We ran r2SCAN on monoclinic HfZr6In5 in P2/m, No. 10 and found that its energy above hull is 33 meV/atom, its cohesive energy is 4.72 eV/atom, its states at Fermi level is 0.80 per eV per atom, its unenhanced Sommerfeld coefficient is 22.7 mJ/(mol K²), its density is 8.13 g/cm³ and its formation energy with spin-orbit coupling is -0.352 eV/atom.